When LiScTi2O6 in Pmc21 is calculated with DFT-r2SCAN, the energy above competing phases is -7 meV/atom.